Simulation summary

| compound | symmetry | functional | remark | result |
|---|---|---|---|---|
| intermetallic Fe3CoNi12 | P4/mmm | vdW-DF-cx | another spin order may be lower | total spin moment 17.79 μB per formula unit |
| intermetallic FePtNi | Imm2 | WC | - | magnetic moment 3.75 μB per formula unit |
| BeCN2 | Pmc2_1 | r2SCAN | - | net magnetisation 0.00 μB per formula unit |
| intermetallic PrPtPb | F-43m | r2SCAN | 4f moments left out; the magnetic order is undecided | net magnetic moment 0.57 μB per formula unit |
| BaCr2Sb2O7 | C2 | PBE+U | - | total spin moment per formula unit 0.00 μB |
| intermetallic Ta5Ru6Rh | Immm | r2SCAN | - | magnetic moment 0.00 μB/formula unit |
| palladium gold oxide PdAuO2 | C2/m | r2SCAN | - | magnetic moment per formula unit 0.00 μB |
| UO(OH)Cl·H2O | P1 | r2SCAN+rVV10 | the magnetic order is undecided | total spin moment per formula unit 2.0 μB |